- CaPt2Zn3 [P6/mmm, #191]: r2SCAN meta-GGA volume-normalised absorption cross-section of a small spherical particle in water over 400–700 nm 30 μm²/μm³, volume-normalised absorption cross-section of a small spherical particle in water over 700–1350 nm 4.2 μm²/μm³